Calculated properties

r²SCAN predicts that Y₃Ru₃Ga (Cmcm) has a N(E_F) of 0.61 per eV per atom.
r²SCAN predicts that β-LiAg (Pm-3m) has an Ag 4d partial density of states at the Fermi level per eV per Ag atom of 0.025.